First-principles data

We ran r²SCAN on Al<sub>2</sub>AuSc<sub>3</sub> in #123 and found that its theoretical band gap with spin-orbit coupling is 0.00 eV.

When a neutral O-site vacancy in Ca<sub>3</sub>CuIrO<sub>6</sub> in #15 (Wyckoff site 8f, x = 0.05, y = 0.35, z = 0.04, O-rich chemical potential) is calculated with r²SCAN, the unrelaxed formation energy is 3.89 eV and the change of net moment is 0.0 μB.

We ran r2SCAN-L on RuCoPtPd in Pmmm and found that its net moment is 0.9 μB per atom.

When S<sub>2</sub>SeZn<sub>3</sub> in #9 is calculated with r²SCAN, the elastic constant (C46) is -12.5 GPa.

We ran r²SCAN on TaSn2 in Fddd and found that its elastic constant (C11) is 171 GPa, its elastic constant (C12) is 83.7 GPa, its elastic constant (C13) is 67.0 GPa, its elastic constant (C22) is 198 GPa, its elastic constant (C23) is 69.9 GPa and its elastic constant (C33) is 197 GPa.

When At<sub>4</sub>Au<sub>2</sub>Cd in #121 is calculated with HSE06, the theoretical band gap is 0.9 eV.

When MgHfCuIn in P4mm is calculated with r²SCAN, the site moments (Hf) is 0.13 μB.

When F-43m AlAs(110) on I-42d ZnSnAs2(110), fit 4 is calculated with r2SCAN+rVV10 with dielectric-dependent hybrid r2SCAN band edges (remark: this method missed its lab check), the valence offset (film less substrate) is -0.85 eV and the conduction offset (film less substrate) is 0.77 eV.

When Zr4W in I4/m (on the lattice of Ta4W) is calculated with vdW-DF3-opt1, the theoretical band gap is 0.0 eV.

When C<sub>6</sub>H<sub>8</sub>Be<sub>2</sub>F<sub>6</sub>N<sub>4</sub> in #15 is calculated with r2SCAN+rVV10, the electron density of states mass is 4.9 m_e, the effective density of conduction states at 300 K is 2.7e+20 per cm³, the distance to the next conduction band is 0.00 eV, the hole mass is 2.9 m_e, the hole density of states mass is 7.7 m_e and the effective density of valence states at 300 K is 5.4e+20 per cm³.

When Ga5P4Sb in Cm is calculated with MACE-MPA-0 (machine-learned potential), the volume is 22 Å³ per atom.

We ran r²SCAN on AgGa<sub>5</sub>Zn<sub>6</sub> in #47 and found that its interband ε2 (3 eV) is 13 and its interband ε2 (5 eV) is 2.5.